DFT results

ZnHg3S3Se [R3m] was studied in PBEsol, where its lowest optical phonon at the zone centre (negative if imaginary) equals 18.92 cm⁻¹, its mean lattice thermal conductivity at 300 K equals 0.547 W/(m K), its lattice thermal conductivity across the c axis at 300 K equals 0.669 W/(m K) and its mean lattice thermal conductivity at 300 K with a single isotope of each element equals 0.550 W/(m K).